compound; space group; functional; result
Ag4Ga4La3; No. 71; DFT-r2SCAN; "shortest Ga–Ga distance 2.60 angstrom; minimum silver–gallium bond distance d_min 2.62 angstrom; minimum lanthanum–silver bond distance d_min 3.29 angstrom; minimum lanthanum–gallium bond distance d_min 3.29 angstrom"
CaSiZn; No. 194; DFT-r2SCAN; "minimum zinc–silicon bond distance d_min 2.40 angstrom; minimum calcium–silicon bond distance d_min 3.19 angstrom; minimum calcium–zinc bond distance d_min 3.21 angstrom"
GaPt5Si; No. 123; DFT-r2SCAN; "minimum platinum–silicon bond distance d_min 2.45 angstrom; minimum platinum–gallium bond distance d_min 2.76 angstrom"
V3Pt5; P4/mmm; DFT-r2SCAN; "minimum vanadium–platinum bond distance d_min 2.65 angstrom; shortest Pt–Pt distance 2.72 angstrom"